At the DFT (r2SCAN) level, Cr4TiSe8 (chromium titanium selenide) (P-3m1) shows an energy above hull of 46 meV/atom, a cohesive energy of 3.88 eV/atom, a states at Fermi level of 0.15 per eV per atom, an unenhanced Sommerfeld coefficient of 4.4 mJ/(mol K²) and a density of 5.45 g/cm³.
According to DFT (r2SCAN), Sc2MoC3 (scandium molybdenum carbide) (Pbam) has an energy above hull of 60 meV/atom, a cohesive energy of 6.57 eV/atom, a states at Fermi level of 0.35 per eV per atom, an unenhanced Sommerfeld coefficient of 4.98 mJ/(mol K²) and a density of 5.13 g/cm³.
At the DFT (r2SCAN) level, Ta3GaSi (tantalum gallium silicide) (Cmmm) shows an energy above hull of 22 meV/atom, a cohesive energy of 6.80 eV/atom, a states at Fermi level of 0.29 per eV per atom, an unenhanced Sommerfeld coefficient of 3.40 mJ/(mol K²), a density of 13.3 g/cm³ and a formation energy with spin-orbit coupling of -0.533 eV/atom.
According to DFT (r2SCAN), intermetallic Sr2Pd4ZnIn3 (P-4m2) has an energy above hull of 54 meV/atom, a cohesive energy of 3.51 eV/atom, a states at Fermi level of 0.46 per eV per atom, an unenhanced Sommerfeld coefficient of 10.9 mJ/(mol K²) and a density of 7.39 g/cm³.
At the DFT (r2SCAN) level, Heusler Cu2HfAl (Fm-3m) shows an energy above hull of 14 meV/atom, a cohesive energy of 4.79 eV/atom, a states at Fermi level of 0.28 per eV per atom, an unenhanced Sommerfeld coefficient of 2.68 mJ/(mol K²), a density of 9.45 g/cm³ and a formation energy with spin-orbit coupling of -0.357 eV/atom.
At the DFT (r2SCAN) level, Pt4Au (Immm) shows an energy above hull of 44 meV/atom, a cohesive energy of 5.19 eV/atom, a states at Fermi level of 1.48 per eV per atom, an unenhanced Sommerfeld coefficient of 17.45 mJ/(mol K²) and a density of 20.68 g/cm³.
According to DFT (r2SCAN), TaNb (P21/m) has an energy above hull of 3 meV/atom, a cohesive energy of 7.20 eV/atom, a states at Fermi level of 1.30 per eV per atom, an unenhanced Sommerfeld coefficient of 6.12 mJ/(mol K²), a density of 12.6 g/cm³ and a formation energy with spin-orbit coupling of -0.006 eV/atom. In the lab, Nb0.5Ta0.5 (alloy, Im-3m) shows a Sommerfeld coefficient of 6.3 mJ/(mol K²).
At the DFT (r2SCAN) level, intermetallic CaYAg2 (P4/mmm) shows an energy above hull of 22 meV/atom, a cohesive energy of 3.28 eV/atom, a states at Fermi level of 0.71 per eV per atom, an unenhanced Sommerfeld coefficient of 6.72 mJ/(mol K²) and a density of 5.93 g/cm³.